DFT results

Within GGA-PBE, FeO in P42/mmc, No. 131 (remark: not the ground state) is found to have a cell volume V (4 atoms) of 40.62 Å³ and a volume per atom of 10.16 Å³.
InSn4 in P6/mmm, No. 191 was studied in r²SCAN, where its volume of the unit cell equals 136.6 Å³, its number of atoms in the cell equals 5 and its volume per atom equals 27.33 Å³.
Within GGA-PBE, Mg5ZnO6 in R3, No. 146 is found to have a cell volume V (hexagonal axes) of 439.5 Å³, a number of formula units Z of 3 and a volume per atom of 12.21 Å³.
Within r²SCAN, ordered BeHg0.5Zn1.5S3 in P3m1, No. 156 is found to have a cell volume (12 atoms) of 225.3 Å³.